## KAlO$_{2}$ (space group P6$_{3}$/mmc)
LDA results
volume of the unit cell (Z = 2): 85.44 Å³

## GaNi$_{2}$Al (space group Fm$\bar{3}$m)
PBEsol results
volume of the unit cell: 188.6 Å³
number of atoms in the cell: 16

## La$_{2}$NiFeSi$_{4}$ (space group Amm2)
N12 results
volume of the unit cell: 273.7 Å³
number of atoms in the cell: 16

## Mn2Fe2Ni3 (space group Imm2)
r2SCAN results
remark: doubtful
volume of the unit cell (14 atoms): 168.1 Å³

## Ta$_{3}$Ir (space group Pm$\bar{3}$n)
PBEsol results
volume of the unit cell: 133.8 Å³
number of atoms in the cell: 8

## Ga3P2Sb (space group Imm2)
PBEsol results
volume of the unit cell: 271.1 Å³
number of atoms in the cell: 12

## AuGeSb (space group P3m1)
PBEsol results
volume of the unit cell (Z = 1): 64.34 Å³

## LuZrFeGe$_{2}$ (space group C2/m)
r2SCAN results
volume of the unit cell (20 atoms): 350.5 Å³
volume per atom: 17.53 Å³

## Mg$_{2}$SeTe (space group P3m1)
LDA results
volume of the unit cell: 114.3 Å³
number of formula units Z: 1
volume per atom: 28.57 Å³

## Mo$_{19}$Si$_{5}$B$_{16}$ (space group P$\bar{4}$m2)
r2SCAN results
volume of the unit cell: 872.8 Å³
number of atoms in the cell: 80

## GePtS2Te2 (space group P-3m1)
vdW-DF-C09 results
volume of the unit cell (Z = 1): 129.9 Å³
volume per atom: 21.66 Å³

## Li$_{6}$TeO$_{6}$ (space group R$\bar{3}$)
MACE-MPA-0 (machine-learned potential) results
volume of the unit cell (hexagonal axes): 360.0 Å³
number of formula units Z: 3

## CrTiO4 (space group I41md)
PBE results
volume of the unit cell: 242.9 Å³
number of atoms in the cell: 24
volume per atom: 10.12 Å³

## Cs$_{2}$Rb$_{2}$K$_{2}$O (space group I4$_{1}$/acd)
r2SCAN results
volume of the unit cell (56 atoms): 3674 Å³
volume per atom: 65.60 Å³

## NaBe$_{4}$P$_{3}$ (space group R$\bar{3}$m)
PET-OMat-S (machine-learned potential) results
volume of the unit cell (hexagonal axes): 346.3 Å³
number of atoms in the cell: 24
volume per atom: 14.43 Å³

## Sc$_{2}$Ag$_{3}$ (space group I4/mmm)
PET-MAD-S 1.6 (machine-learned potential) results
volume of the unit cell (10 atoms): 192.3 Å³
volume per atom: 19.23 Å³